Simulation summary

Formula & Functional & Result \\
\hline
PdBi2/monolayer MoSSe (S side down) & r2SCAN+rVV10 & unrelaxed work of adhesion 0.383 J/m²; interlayer distance 3.35 Å; contact work function 3.81 eV; vacuum level shift on adding the 2D layer 0.0906 eV \\
VSe2/monolayer α-In2Se3 (tetrahedral In down) & r2SCAN+rVV10 & unrelaxed work of adhesion 0.244 J/m²; interlayer distance 3.46 Å; contact work function 5.225 eV; vacuum level shift on adding the 2D layer 1.250 eV \\
ZrC(100)/monolayer α-In2Se3 (octahedral In down) & r2SCAN+rVV10 & unrelaxed work of adhesion 0.624 J/m²; interlayer distance 2.965 Å; contact work function 4.067 eV; vacuum level shift on adding the 2D layer -0.301 eV \\
VN(100)/monolayer GaSe & r2SCAN+rVV10 & unrelaxed work of adhesion 0.374 J/m²; interlayer distance 3.275 Å; contact work function 3.809 eV; vacuum level shift on adding the 2D layer 0.134 eV \\
Pb(111)/monolayer WSe2 & r2SCAN+rVV10 & unrelaxed work of adhesion 0.398 J/m²; interlayer distance 3.42 Å; contact work function 3.74 eV \\
monolayer PtS2 on Cd(0001) & r2SCAN+rVV10 & unrelaxed work of adhesion 0.562 J/m²; interlayer distance 2.96 Å; contact work function 3.87 eV; vacuum level shift on adding the 2D layer 1.00 eV \\
NbN(100)/monolayer HfS2 & r2SCAN+rVV10 & unrelaxed work of adhesion 1.628 J/m²; interlayer distance 2.589 Å; contact work function 3.138 eV; vacuum level shift on adding the 2D layer 1.853 eV \\
monolayer ZrS2 on Ag(100) & r2SCAN+rVV10 & unrelaxed work of adhesion 0.886 J/m²; interlayer distance 2.43 Å; contact work function 4.34 eV; vacuum level shift on adding the 2D layer 0.898 eV \\